DFT results

formula  symmetry  theory  result
Cs2ScGaSe4  Fddd  r²SCAN+rVV10  Se 4p orbital occupancy per atom 4.8; occupied Se 4p band center relative to the valence band maximum -1.44 eV
LaFeRu  Imma  r²SCAN  La 5d orbital occupancy per atom 2.5; centre of gravity of the occupied La 5d states with respect to the Fermi energy -2.25 eV; La 4f orbital occupancy per atom 0.2; centre of gravity of the occupied La 4f states with respect to the Fermi energy -1.51 eV; Fe 3d orbital occupancy per atom 6.5; centre of gravity of the occupied Fe 3d states with respect to the Fermi energy -2.89 eV